Computed values

r2SCAN run on Al8Ir2Rh (Immm, #71) finished: NN Ir–Al separation = 2.58 Å, NN Rh–Al separation = 2.61 Å
r2SCAN + spin-orbit coupling run on CdHgMg2Se4 (I-42m, #121) finished: Seebeck coefficient α at 900 K without doping = -602 uV/K
r2SCAN run on LaRhSi2Tc (I-4m2, #119) finished: ε_2 at 0.5 eV excluding the intraband (Drude) term = 45, ε_2 at 0.75 eV excluding the intraband (Drude) term = 28, ε_2 at 1 eV excluding the intraband (Drude) term = 17, ε_2 at 1.25 eV excluding the intraband (Drude) term = 13, ε_2 at 1.5 eV excluding the intraband (Drude) term = 14, ε_2 at 2 eV excluding the intraband (Drude) term = 22
r2SCAN run on Ge4Ir2La (Pnma, #62) finished: resistivity–mean free path product along the worst axis = 62.0 ×10⁻¹⁶ Ω m²